Simulation summary

* hexagonal Y2Cu2GeSn (P-6m2, hexagonal), in the La2Cu2GeSn lattice: r²SCAN lowest optical phonon frequency at Γ (imaginary shown as negative) 19.74 cm⁻¹
* orthorhombic MgCdZn2Te4 (Amm2, orthorhombic): MACE-MPA-0 (machine-learned potential) lowest optical phonon frequency at Γ (imaginary shown as negative) 31.90 cm⁻¹
* delafossite CuAlO2 (R-3m, rhombohedral), +1.5% (10-10) biaxial strain, out-of-plane dimension fixed: PET-OMat-S (machine-learned potential) lowest optical phonon frequency at Γ (imaginary shown as negative) 152.3 cm⁻¹
* tetragonal MgIrCu2 (P4/mmm, tetragonal): PET-OMat-S (machine-learned potential) lowest optical phonon frequency at Γ (imaginary shown as negative) 154.0 cm⁻¹
* tetragonal AgAl3As2Te2 (P-4m2, tetragonal), under biaxial strain of -1.6% in the (100) plane: GGA-PBEsol lowest optical phonon frequency at Γ (imaginary shown as negative) 27.50 cm⁻¹
* Al5P2AsSb2 (R3m): GGA-PBEsol lowest optical phonon frequency at Γ (imaginary shown as negative) 39.35 cm⁻¹
* orthorhombic LaPdPt4 (Cmmm, orthorhombic): r²SCAN lowest optical phonon frequency at Γ (imaginary shown as negative) 45.44 cm⁻¹
* orthorhombic Ba4Pt2ZnCuSb4 (Imm2, orthorhombic), uniaxial [001] strain of -3%, laterally clamped: GGA-PBEsol lowest optical phonon frequency at Γ (imaginary shown as negative) 39.39 cm⁻¹
* monoclinic FePTe (P2_1/c, monoclinic): GGA-PBEsol lowest optical phonon frequency at Γ (imaginary shown as negative) 110.4 cm⁻¹
* L12 NbRu3, uniaxial strain ε = +1% along [001]: PET-OMAD-S (machine-learned potential) lowest optical phonon frequency at Γ (imaginary shown as negative) 144.4 cm⁻¹
* CaMg2Pd3 (P4/mmm), on the lattice of CaMg2Ag3: HSE lowest optical phonon frequency at Γ (imaginary shown as negative) 51.67 cm⁻¹
* cubic Sr2FeWSe6 (Fm-3m, cubic): PET-OMat-S (machine-learned potential) lowest optical phonon frequency at Γ (imaginary shown as negative) -86.28 cm⁻¹
* tetragonal CaCu2P (I-4m2, tetragonal): r²SCAN lowest optical phonon frequency at Γ (imaginary shown as negative) 108.2 cm⁻¹
* orthorhombic NbMoSi (Fmmm, orthorhombic): GGA-PBEsol lowest optical phonon frequency at Γ (imaginary shown as negative) 146.2 cm⁻¹, electron-phonon mass enhancement parameter λ 0.654, mean free path of electrons at 300 K 3.040 nm
* rhombohedral Ga3Al2PAs4 (R3m, rhombohedral), in the In3Al2PAs4 lattice: r²SCAN lowest optical phonon frequency at Γ (imaginary shown as negative) 48.90 cm⁻¹
* cubic Hf3TiRh4Sb4 (P-43m, cubic): r²SCAN lowest optical phonon frequency at Γ (imaginary shown as negative) 104.5 cm⁻¹